First-principles data

Task: estimate the DFT-HSE06 result for CdCs2Se2 (Ibam).
Answer: conventional cell volume (20 atoms) 787.2 Å³

Q: What does DFT-HSE06 give for Cd3Hg2Te5 (Imm2)?
A: The conventional cell volume is 707.0 Å³, the number of atoms in the cell is 20 and the volume per atom is 35.35 Å³.

Q: What does vdW-DF-C09 give for Sr3SiSe (Imma)?
A: The conventional cell volume is 715.9 Å³, the number of atoms in the cell is 20 and the volume per atom is 35.80 Å³.

Task: estimate the r2SCAN+U result for Fe3Na2F8 (R-3m).
Answer: conventional cell volume (hexagonal axes) 530.8 Å³, number of formula units Z 3 and volume per atom 13.61 Å³

Q: What does DFT-PBE give for TiSnSi8C10 (R3m)?
A: The conventional cell volume (hexagonal axes) is 679.1 Å³ and the number of atoms in the cell is 60.

Task: estimate the DFT-r2SCAN result for IrFeNb6 (Pm-3).
Answer: conventional cell volume (8 atoms) 134.9 Å³

Q: What does DFT-PBEsol give for niobium indium carbide MAX phase?
A: The conventional cell volume (8 atoms) is 123.8 Å³.

Task: estimate the DFT-r2SCAN result for Pb2CaTeO6 (R-3).
Answer: conventional cell volume (hexagonal axes) 431.1 Å³ and number of atoms in the cell 30

Task: estimate the DFT-r2SCAN result for NiAcC2 (Pmc21).
Answer: conventional cell volume 120.2 Å³, number of formula units Z 2 and volume per atom 15.02 Å³

Task: estimate the DFT-r2SCAN result for MnFe2Si (Fm-3m).
Answer: conventional cell volume (Z = 4) 172.8 Å³ and volume per atom 10.80 Å³

Q: What does DFT-r2SCAN give for BiPd9La2 (P4/mmm)?
A: The conventional cell volume is 217.3 Å³ and the number of formula units Z is 1.

Task: estimate the MS2 result for Ga5PdSc (P4/mmm).
Answer: conventional cell volume (Z = 1) 119.1 Å³

Q: What does DFT-r2SCAN give for In3Al3P3Sb2As (Pmm2)?
A: The conventional cell volume (Z = 1) is 312.9 Å³ and the volume per atom is 26.08 Å³.

Task: estimate the r2SCAN+rVV10 result for Ba2As2S5 (Pca21).
Answer: conventional cell volume 1906 Å³ and number of atoms in the cell 72

Q: What does PET-OMat-S (machine-learned potential) give for GaIn3P3As (Pm)?
A: The conventional cell volume is 206.2 Å³ and the number of formula units Z is 1.

Q: What does DFT-r2SCAN give for tantalum dioxyfluoride (P4/mmm)?
A: The conventional cell volume (4 atoms) is 60.40 Å³ and the volume per atom is 15.10 Å³.